Reported measurements

Q: What volume of the conventional unit cell has been measured for TbVO4 (I41/amd, Z = 4)?
A: 326 Å³.

Q: What volume of the conventional unit cell has been measured for YH3 (HoH3 type, P-3c1, 24 atoms per cell)?
A: 231.4 Å³.